DFT results

RbBa<sub>2</sub>P<sub>5</sub>O<sub>15</sub> (Pc), r²SCAN-relaxed geometry by HSE06 with spin-orbit coupling -> theoretical E<sub>g</sub>^dir 7.18 eV
CdI2-type GeI2 (P-3m1) by r2SCAN+rVV10 -> rms vibrational amplitude of germanium along a single axis at T = 0 K 0.057 Å, rms vibrational amplitude of iodine along a single axis at T = 0 K 0.046 Å
Mg<sub>2</sub>Cd<sub>2</sub>S<sub>3</sub>Se (Amm2) by WC -> cell volume per atom 24 A^3/atom
Zr<sub>10</sub>Si<sub>7</sub> (P-31m) by DFT (r2SCAN) -> partial DOS of Zr 4d states at E<sub>F</sub> per eV and Zr atom 0.63, partial DOS of Si 3p states at E<sub>F</sub> per eV and Si atom 0.089